Computed values

We ran r2SCAN on BLiPd2Pt (P-62m, #189) and found that its width of the photon-energy interval showing hyperbolic behaviour is 0.00 eV, its chroma C* is 3, its color coordinate L* is 79, its color coordinate a* is 2, its yellowness (b*) is 2 and its lowest plasma energy ħω_p over all polarisations is 3.80 eV.
We ran r2SCAN on V2H (P42/mnm) and found that its width of the photon-energy interval showing hyperbolic behaviour is 0.00 eV, its chroma C* is 3, its color coordinate L* is 78, its color coordinate a* is 3, its yellowness (b*) is -1 and its lowest plasma energy ħω_p over all polarisations is 4.88 eV.
We ran r2SCAN on DyTl7 (Fm-3m) and found that its width of the photon-energy interval showing hyperbolic behaviour is 0.00 eV, its chroma C* is 3, its color coordinate L* is 90, its color coordinate a* is 2, its yellowness (b*) is 2 and its lowest plasma energy ħω_p over all polarisations is 5.58 eV.
When MgNa7PdSr (P4mm, #99) is calculated with r2SCAN, the width of the photon-energy interval showing hyperbolic behaviour is 0.00 eV, the chroma C* is 7, the color coordinate L* is 93, the color coordinate a* is -2, the yellowness (b*) is 6 and the lowest plasma energy ħω_p over all polarisations is 4.50 eV.
When CuGeAsSe (R3m) is calculated with r2SCAN, the width of the photon-energy interval showing hyperbolic behaviour is 0.00 eV, the chroma C* is 4, the color coordinate L* is 65, the color coordinate a* is -2, the yellowness (b*) is -4 and the lowest plasma energy ħω_p over all polarisations is 1.28 eV.